First-principles data

RS-DDH+SOC run on SrBi₂O₄ in C2/m, monoclinic, ε_[001] = +2%, uniaxial finished: calculated smallest valence-to-conduction band gap at the same k-point = 4.193 eV
r2SCAN meta-GGA run on SrPd₂Si₂ in I4/mmm, tetragonal, neutral Si monovacancy, μ_Si at the Si-rich limit finished: defect formation enthalpy ΔH_f = 1.38 eV